Computed values

r2SCAN run on triclinic Dy2Cu(SO4)2(TeO3)2 (No. 2) finished: unit cell volume (21 atoms) = 279.1 Å³
r2SCAN run on orthorhombic Th7In9 (No. 38) finished: unit cell volume (Z = 2) = 905.6 Å³, volume per atom = 28.30 Å³